{"formula": "Al3AuNb3", "sg": "No. 63", "xc": "r²SCAN", "unit cell volume [Å³]": 475.7, "number of formula units Z": 4}
{"formula": "tantala", "sg": "No. 12", "xc": "HSE", "cell volume V (Z = 16) [Å³]": 1575}